1. Ba6As2SeS in P21/c: r2SCAN+rVV10 hole effective mass along b 1.1 m₀, m_h* (10° from a) 1.4 m₀, effective mass of holes at 10° to the ab-plane normal 2.4 m₀
2. rhombohedral PbZnF6 in R-3, rhombohedral: r2SCAN in-plane (ab) hole effective mass 3.0 m₀, hole mass parallel to the c-axis 2.0 m₀
3. CaBiO2I in Cmcm: r2SCAN hole eff. mass (a direction) 0.58 m₀, hole mass parallel to the c-axis 0.90 m₀, hole effective mass along b 14 m₀
4. tetragonal Cs3Mn2Br2Cl5 in I4/mmm, tetragonal: r2SCAN+U+rVV10 in-plane (ab) hole effective mass 6.7 m₀, hole mass parallel to the c-axis 2.9 m₀
5. Sc2Te3 in R-3m: r2SCAN+rVV10 in-plane (ab) hole effective mass 0.50 m₀, hole mass parallel to the c-axis 0.39 m₀
6. trigonal NaCdAlCl6 in P312, trigonal: r2SCAN+rVV10 in-plane (ab) hole effective mass 4.7 m₀, hole mass parallel to the c-axis 9.4 m₀
7. orthorhombic Tm3InS6 in Pnnm, orthorhombic: r2SCAN hole effective mass along b 1.1 m₀, hole mass parallel to the c-axis 1.1 m₀, hole eff. mass (a direction) 1.2 m₀
8. Y6PdBr10 in P-1: r2SCAN+rVV10 effective mass of holes at 8° to the b-axis 0.64 m₀, hole effective mass m_h* at 22° from the (100) normal 1.7 m₀, effective mass of holes at 8° to the ab-plane normal 4.4 m₀
9. Li4PbO4 in Cmcm: r2SCAN hole eff. mass (a direction) 4.0 m₀, hole mass parallel to the c-axis 4.1 m₀, hole effective mass along b 4.4 m₀
10. La2SnO2S3 in Pnma: r2SCAN hole mass parallel to the c-axis 1.1 m₀, hole eff. mass (a direction) 1.3 m₀, hole effective mass along b 1.6 m₀
11. monoclinic NaEuBO3 in C2/m, monoclinic: r2SCAN hole eff. mass (a direction) 10 m₀, hole effective mass along b 16 m₀
12. SrMnPtO6 in P312: r2SCAN in-plane (ab) hole effective mass 8.9 m₀, hole mass parallel to the c-axis 19 m₀
13. triclinic KCoFe2Br8 in P1, triclinic: r2SCAN+U+rVV10 m_h* at 3° from [1−10] 3.9 m₀, m_h* at 4° from [110] 21 m₀
14. monoclinic C5H9N5S in P2_1/c, monoclinic: r2SCAN+rVV10 m_h* (14° from c) 2.8 m₀, hole effective mass along b 7.4 m₀, hole effective mass m_h* at 14° from the (100) normal 14 m₀
15. monoclinic C8H5NiS5 in P2_1, monoclinic: r2SCAN+rVV10 effective mass of holes at 11° to the ab-plane normal 3.3 m₀, hole effective mass along b 14 m₀, m_h* (11° from a) 31 m₀
16. tetragonal CrSnAsO6 in P4_2nm, tetragonal: r2SCAN+U in-plane (ab) hole effective mass 12 m₀, hole mass parallel to the c-axis 12 m₀
17. monoclinic K3NaAu2As2 in Pm, monoclinic: r2SCAN+rVV10 hole effective mass along b 1.3 m₀, effective mass of holes at 8° to the ab-plane normal 1.5 m₀, m_h* (8° from a) 3.9 m₀
18. monoclinic Cd(NO3)(OH) in P2_1/c, monoclinic: r2SCAN hole effective mass along b 7.8 m₀, hole effective mass m_h* at 15° from the (100) normal 19 m₀, m_h* (15° from c) 30 m₀
19. monoclinic Rb2SrCeS4 in P2/m, monoclinic: r2SCAN+rVV10 hole effective mass m_h* at 4° from the (100) normal 0.88 m₀, hole effective mass along b 1.4 m₀, m_h* (4° from c) 1.9 m₀
20. triclinic Ba2Zn7F18 in P-1, triclinic: r2SCAN effective mass of holes at 21° to the b-axis 5.0 m₀, effective mass of holes at 25° to the ab-plane normal 13 m₀, hole effective mass m_h* at 8° from the (100) normal 19 m₀
21. rhombohedral K3CeAc3O8 in R-3m, rhombohedral: r2SCAN in-plane (ab) hole effective mass 1.7 m₀, hole mass parallel to the c-axis 8.0 m₀
22. tetragonal SrAu2Te2 in I4_1/amd, tetragonal: r2SCAN+rVV10 in-plane (ab) hole effective mass 0.57 m₀, hole mass parallel to the c-axis 0.61 m₀
23. monoclinic KDy2Cl7 in P2_1/c, monoclinic: r2SCAN+rVV10 hole eff. mass (a direction) 3.6 m₀, hole mass parallel to the c-axis 5.8 m₀, hole effective mass along b 26 m₀
24. monoclinic CsCuCrCl6 in C2, monoclinic: r2SCAN+U+rVV10 m_h* (7° from a) 24 m₀
25. orthorhombic Rb2GeP2 in Ibam, orthorhombic: r2SCAN+rVV10 hole mass parallel to the c-axis 0.58 m₀, hole effective mass along b 1.6 m₀, hole eff. mass (a direction) 3.1 m₀
26. monoclinic ZrV3O9 in Cc, monoclinic: r2SCAN+U m_h* at 3° from [10−1] 7.0 m₀, hole effective mass along b 7.9 m₀, m_h* at 19° from [101] 9.4 m₀
27. monoclinic At2Cl in C2, monoclinic: r2SCAN+rVV10 m_h* (2° from c) 1.4 m₀, hole effective mass along b 1.5 m₀, hole effective mass m_h* at 2° from the (100) normal 11 m₀
28. monoclinic CdZnSe2 in Cm, monoclinic: r2SCAN+rVV10 hole effective mass along b 0.35 m₀, effective mass of holes at 26° to the ab-plane normal 0.79 m₀, m_h* (26° from a) 1.7 m₀
29. LiInSnSe4 in I-4: r2SCAN+rVV10 in-plane (ab) hole effective mass 1.2 m₀, hole mass parallel to the c-axis 1.1 m₀
30. tetragonal Na10O3Cl4 in I4/mmm, tetragonal: r2SCAN in-plane (ab) hole effective mass 4.5 m₀
31. triclinic vanadium dioxide in P1, triclinic: r2SCAN+U m_h* at 18° from [110] 6.1 m₀, m_h* at 5° from [1−11] 7.0 m₀, m_h* at 12° from [10−1] 10 m₀
32. monoclinic Na3Ce2ScS6 in C2/m, monoclinic: r2SCAN hole eff. mass (a direction) 27 m₀, hole effective mass along b 28 m₀